First-principles data

According to MACE-MPA-0 (machine-learned potential), BiCu3S3 [R-3] has a unit-cell volume (hexagonal axes) of 805.5 Å³, a number of formula units Z of 6 and a volume per atom of 19.18 Å³. According to PBEsol, Sr12Si3GeO4 [No. 6] has a unit-cell volume (20 atoms) of 501.9 Å³ and a volume per atom of 25.10 Å³. At the HSE06 level, Hf2AgN [No. 194] shows a unit-cell volume of 129.8 Å³ and a number of atoms in the cell of 8. According to SevenNet-0+D3(BJ) (machine-learned potential), RbAgSiCl6 [P312] has a unit-cell volume (9 atoms) of 256.1 Å³ and a volume per atom of 28.46 Å³. At the r²SCAN level, Sr3MoTe5 [No. 11] shows a unit-cell volume (Z = 8) of 2476 Å³. According to PET-OMat-S (machine-learned potential), FeIr5 [No. 65] has a unit-cell volume (12 atoms) of 168.8 Å³. At the r²SCAN level, pyrite-type palladium diarsenide shows a unit-cell volume (12 atoms) of 219.1 Å³. According to MACE-MPA-0 (machine-learned potential), AgCo [No. 166] has a unit-cell volume (hexagonal axes, 6 atoms) of 87.85 Å³. According to r²SCAN+rVV10, PtSiBi [No. 166] has a unit-cell volume (hexagonal axes, Z = 6) of 385.9 Å³. At the r²SCAN level, MgTiIrZn [No. 216] shows a unit-cell volume (16 atoms) of 241.5 Å³. According to r²SCAN, Ta6W5Bi2 [No. 139] has a unit-cell volume of 497.6 Å³, a number of atoms in the cell of 26 and a volume per atom of 19.14 Å³. At the PBEsol level, nickeline (NiAs) [P63/mmc] shows a unit-cell volume (4 atoms) of 55.84 Å³.